tetragonal Au1 Ba1 Mg1 Si2 (I-4m2, tetragonal) by r2SCAN-L => cell volume (Z = 2) 220.4 Å³